Mg4NiO5 in R-3m
functional: r2SCAN+U
volume per atom: 9.3 Å³/atom

LiMgSb in F-43m
functional: r2SCAN
density ρ: 3.99 g/cm^3
cohesive energy (E_coh): 2.38 eV/atom
DOS(EF): 0.176 per eV per atom

α-sodium amide
functional: r2SCAN
static dielectric constant κ: 5.0

hexagonal rhenium diboride in P6_3/mmc
functional: PBE
E_f: -0.43 eV/atom

Hf2TiN3 in P-3m1
functional: PET-OMAD-S (machine-learned potential)
incompressibility: 247 GPa

CoF3 (cobalt trifluoride) in C2/c
functional: r2SCAN+U
density ρ: 4.01 g/cm^3
observed: CoF3 (hexagonal, R-3c): density = 3.88 g/cm³

BaMn3O4 in P6_3mc
functional: r2SCAN+U
density ρ: 4.85 g/cm^3
formation energy with respect to competing phases: 91 meV atom⁻¹

Cs2Li3GaO4 in Ibam
functional: r2SCAN
E_f: -1.92 eV/atom

CuFeCl6 in P2/m
functional: r2SCAN+rVV10
largest site-resolved magnetic moment: 3.96 μ_B
μ0M: 0.45 T
lowest energy among non-FM spin configurations, referenced to FM: 4 meV per magnetic atom

K2RuNbO6 in R-3
functional: r2SCAN
volume per atom: 14.9 Å³/atom

ordered Cs0.25Rb0.75Cl in P4/mmm
functional: r2SCAN+rVV10
E_f: -2.29 eV/atom

L10 PtZn
functional: PBEsol
resistivity–mean free path product in the basal plane: 12.84 10⁻¹⁶ Ω m²
(ρλ)_c: 7.874 10⁻¹⁶ Ω m²

Rb2LiYCl6 in I4/m
functional: HSE06
computed band gap: 6.46 eV

δ-tungsten carbide
functional: r2SCAN+rVV10
density ρ: 15.69 g/cm^3
formation energy with respect to competing phases: -190 meV atom⁻¹
cohesive energy (E_coh): 8.26 eV/atom
DOS(EF): 0.14 per eV per atom
observed: density = 15.7 g/cm³ (pore-free), cohesive energy = 376 kcal/mol

zinc-blende GaAs in F-43m
functional: r2SCAN
static dielectric constant κ: 13.6
observed: static permittivity = 12.8 (zincblende)

Rb4ZrSe4 in P-43m, (110)-plane biaxial strain: +2%
functional: HSE06@PBE
computed Eg (direct): 3.526 eV

NaMnIO6 in P312
functional: r2SCAN+U
E_f: -1.23 eV/atom

RbCdSb in P6_3/mmc
functional: r2SCAN+rVV10
computed band gap: 0.48 eV

KB2F7 in P2_12_12
functional: PBE
E_f: -2.94 eV/atom

tetragonal perovskite lead titanate, under 10 GPa pressure
functional: WC
computed Eg (direct): 1.628 eV

Cu2CdGeO4 in C222
functional: HSE06
magnetic moment: 0.00 μB/atom

MoSeTe, isolated sheet, 2L, θ = 180°, Se atop Te
functional: LDA
interlayer binding energy Eb of the two sheets: 0.098 J/m²

antifluorite magnesium stannide in Fm-3m
functional: PET-OMAD-S (machine-learned potential)
incompressibility: 43 GPa
observed: bulk modulus = 41.66 GPa (298 K, adiabatic)

K3AuSe2 in R-3c
functional: r2SCAN
density ρ: 3.75 g/cm^3
formation energy with respect to competing phases: -57 meV atom⁻¹
cohesive energy (E_coh): 2.97 eV/atom